First-principles data

cubic NbNiSn [F4̄3m, #216] by r2SCAN → interband ε2 (0.5 eV) 15, interband ε2 (0.75 eV) 12, interband ε2 (1 eV) 6.6, interband ε2 (1.25 eV) 4.8, interband ε2 (1.5 eV) 4.0, interband ε2 (2 eV) 17
CaNiZnGe2 [I-4m2] by r2SCAN → interband ε2 (3 eV) 14, interband ε2 (5 eV) 8.8
trigonal As₂CNTi₄ [P3̄m1, #164] by r2SCAN → interband ε2 (3 eV) 16, interband ε2 (5 eV) 9.9
orthorhombic NbSbSn [Fmmm, #69] by r2SCAN → interband ε2 (3 eV) 23, interband ε2 (5 eV) 13
tetragonal BaGe₂MgPd [I4̄m2, #119] by r2SCAN → interband ε2 (0.5 eV) 36, interband ε2 (0.75 eV) 26, interband ε2 (1 eV) 15, interband ε2 (1.25 eV) 8.7, interband ε2 (1.5 eV) 8.1, interband ε2 (2 eV) 14
TiMo2Al [F-43m] by r2SCAN → interband ε2 (3 eV) 25, interband ε2 (5 eV) 10
tetragonal Al₂AuMn [P4/mmm, #123] by r2SCAN → interband ε2 (0.5 eV) 65, interband ε2 (0.75 eV) 58, interband ε2 (1 eV) 52, interband ε2 (1.25 eV) 39, interband ε2 (1.5 eV) 29, interband ε2 (2 eV) 24
tetragonal Ag₂CuIn [I4̄m2, #119] by r2SCAN → interband ε2 (3 eV) 9.3, interband ε2 (5 eV) 3.8